First-principles data

r2SCAN run on Cu2Pt9Nb (No. 123) finished: ρλ along the worst axis = 12.1 ×10⁻¹⁶ Ω m²
r2SCAN run on SrMg5Pt2 (Immm) finished: ρλ along the worst axis = 14.2 ×10⁻¹⁶ Ω m²
r2SCAN run on Am4S7 (No. 111) finished: ρλ along the worst axis = 63.2 ×10⁻¹⁶ Ω m², charge-current spin polarization Pj = -51 %
r2SCAN run on Zn4Y2LaSi4 (No. 71) finished: ρλ along the worst axis = 28.1 ×10⁻¹⁶ Ω m²
r2SCAN run on Ti6Co2Ni (Fmmm) finished: ρλ along the worst axis = 15.0 ×10⁻¹⁶ Ω m², charge-current spin polarization Pj = 39 %
r2SCAN run on TcPbO4 (No. 14) finished: ρλ along the worst axis = 202 ×10⁻¹⁶ Ω m², charge-current spin polarization Pj = 100 %
r2SCAN run on ErRh3Si2 (P6/mmm) finished: ρλ along the worst axis = 39.5 ×10⁻¹⁶ Ω m²
r2SCAN run on CuZrHfMg (No. 99) finished: ρλ along the worst axis = 30.9 ×10⁻¹⁶ Ω m²
r2SCAN run on Pd6S (No. 163) finished: ρλ along the worst axis = 17.0 ×10⁻¹⁶ Ω m²
r2SCAN run on Rh2SrSi2 (No. 70) finished: ρλ along the worst axis = 74.7 ×10⁻¹⁶ Ω m²
r2SCAN run on TiHfN2 (No. 166) finished: ρλ along the worst axis = 8.72 ×10⁻¹⁶ Ω m²
r2SCAN run on Ba3SbO6 (No. 14) finished: ρλ along the worst axis = 187 ×10⁻¹⁶ Ω m², charge-current spin polarization Pj = -100 %
r2SCAN run on MoW4V3 (No. 123) finished: ρλ along the worst axis = 9.56 ×10⁻¹⁶ Ω m²
r2SCAN run on ZnAg11Ca (No. 12) finished: ρλ along the worst axis = 15.2 ×10⁻¹⁶ Ω m²
r2SCAN run on ZrHf2Sr3As6 (No. 12) finished: ρλ along the worst axis = 112 ×10⁻¹⁶ Ω m²
r2SCAN run on Al6Cu6Y (No. 71) finished: ρλ along the worst axis = 17.9 ×10⁻¹⁶ Ω m²
r2SCAN+rVV10 run on Sr4YSe5 (I4/m) finished: ρλ along the worst axis = 45.0 ×10⁻¹⁶ Ω m²
r2SCAN run on Ru5MnNb4 (No. 12) finished: ρλ along the worst axis = 18.4 ×10⁻¹⁶ Ω m², charge-current spin polarization Pj = -11 %
r2SCAN run on CuPd2Ge4 (No. 166) finished: ρλ along the worst axis = 15.2 ×10⁻¹⁶ Ω m²
r2SCAN run on RuFeCaB2 (No. 119) finished: ρλ along the worst axis = 525 ×10⁻¹⁶ Ω m², charge-current spin polarization Pj = -73 %
r2SCAN run on Ga5InZn (No. 123) finished: ρλ along the worst axis = 9.61 ×10⁻¹⁶ Ω m²
r2SCAN run on Ag5ZnGa2 (Immm) finished: ρλ along the worst axis = 16.0 ×10⁻¹⁶ Ω m²
r2SCAN run on GaAu2Sc (No. 194) finished: ρλ along the worst axis = 18.5 ×10⁻¹⁶ Ω m²
r2SCAN run on Ga4Cu2La3 (No. 12) finished: ρλ along the worst axis = 44.5 ×10⁻¹⁶ Ω m²